First-principles data

| Crystal | Symmetry | Method | Result |
|---|---|---|---|
| Pb5Si2C | P3m1 | LAK | unit cell volume 245.3 Å³; number of atoms in the cell 8 |
| MgTiPt2 intermetallic | #225 | PBEsol | unit cell volume (16 atoms) 246.6 Å³; volume per atom 15.41 Å³ |